Computed values

Calculations on MnPd9Cu2 (P4/mmm, No. 123) with r2SCAN meta-GGA yield a rigidity modulus of 54.1 GPa, a tensile modulus of 147 GPa, a Poisson's coefficient ν of 0.36, a density of 11 g/cm³, a B of 172 GPa and a universal anisotropic index of 1.4.

Calculations on YMn2Si2C (P4/mmm, No. 123) with r2SCAN meta-GGA yield an interband ε_2 at 3 eV of 12 and an interband ε_2 at 5 eV of 11.

Calculations on ScFeGa (Imma, No. 74) with r2SCAN meta-GGA (remark: metallic, and in good metals electrons carry most of the heat) yield a B/G of 1.64, a longitudinal wave speed c_L of 5.63 km/s, a transverse sound velocity of 3.26 km/s, an average elastic wave velocity v_m of 3.62 km/s, a characteristic Debye temperature Θ of 430 K and a minimum lattice thermal conductivity κ_min of 1.1 W/mK.

With r²SCAN+U, we obtain for Mn(VO)2(PO4)2 (P21/c) a rigidity modulus of 53.0 GPa, a tensile modulus of 134 GPa, a Poisson's coefficient ν of 0.27, a density of 3.59 g/cm³, a B of 90.2 GPa and a universal anisotropic index of 0.87.